Formula & Symmetry & Method & Result \\
\hline
TlTbSe2 & #166 & DFT (PBEsol) & cell volume (hexagonal axes, Z = 3) 335.5 Å³ \\
diphosphorus trisulfide (P2S3) & #31 & HSE06+D3(BJ) & cell volume 232.8 Å³; number of atoms in the cell 10; volume per atom 23.28 Å³ \\
Rb2TeO2F4 & I4/m & r2SCAN meta-GGA & cell volume (18 atoms) 344.9 Å³; volume per atom 19.16 Å³ \\
ordered CdSe0.5Te0.5 & #160 & r²SCAN+D4 & cell volume (hexagonal axes, 12 atoms) 380.0 Å³; volume per atom 31.67 Å³ \\
B2NP & #187 & vdW-DF & cell volume 53.99 Å³; number of atoms in the cell 4; volume per atom 13.50 Å³ \\
ZnMg5 & #123 & PET-OMat-S (machine-learned potential) & cell volume (6 atoms) 128.1 Å³ \\
CdI2-type manganese(II) iodide & - & rVV10 & cell volume (3 atoms) 100.8 Å³ \\
Li4ZrS3O & Cmc21 & PET-MAD-S 1.6 (machine-learned potential) & cell volume (36 atoms) 631.5 Å³ \\
CaBa5N2Sb2 & #139 & DFT (PBE) & cell volume (20 atoms) 639.2 Å³; volume per atom 31.96 Å³ \\
wurtzite indium arsenide & - & PBEsol+D3(BJ) & cell volume 111.7 Å³; number of atoms in the cell 4 \\
PdCo2Sm2 & #26 & DFT (PBE) & cell volume (10 atoms) 192.5 Å³ \\
MnNiSbI & P3m1 & DFT (PBEsol) & cell volume 80.57 Å³; number of atoms in the cell 4 \\
BiSnIn3 & #11 & DFT (PBEsol) & cell volume (Z = 2) 271.6 Å³ \\
ZnCdPb2Se4 & #6 & r2SCAN meta-GGA & cell volume 253.0 Å³; number of formula units Z 1 \\
In6PAs4Sb & #146 & DFT (PBE) & cell volume (hexagonal axes) 1082 Å³; number of formula units Z 3 \\
In2GeS & Pmm2 & DFT (PBEsol) & cell volume (Z = 1) 109.7 Å³; volume per atom 27.43 Å³ \\
Al3CuNiRu & #63 & r²SCAN+rVV10 & cell volume (24 atoms) 307.7 Å³ \\
In2La5 & #72 & r2SCAN meta-GGA & cell volume 944.2 Å³; number of atoms in the cell 28 \\
In3Cu2Y3 & #189 & r2SCAN meta-GGA & cell volume (8 atoms) 183.0 Å³; volume per atom 22.88 Å³ \\
Cu3O2Se & #187 & PET-MAD-S 1.6 (machine-learned potential) & cell volume (12 atoms) 163.2 Å³; volume per atom 13.60 Å³ \\
monoclinic strontium aluminate & - & rigid-ion Morse (force field) & cell volume (Z = 4) 371.4 Å³ \\
IrMn3Sc2 & #12 & r2SCAN meta-GGA & cell volume (12 atoms) 195.5 Å³; volume per atom 16.29 Å³ \\
BaGe3S4 & #65 & r2SCAN meta-GGA & cell volume (16 atoms) 370.1 Å³ \\
MnCuRbSe2 & #119 & r2SCAN meta-GGA & cell volume (Z = 2) 240.3 Å³; volume per atom 24.03 Å³ \\